DFT results

PBE run on SrBaDySbO6 (F-43m) finished: unit cell volume (Z = 4) = 606.5 Å³, volume per atom = 15.16 Å³
r2SCAN run on U₂IrZn₃ (Cmcm) finished: unit cell volume (Z = 8) = 925.9 Å³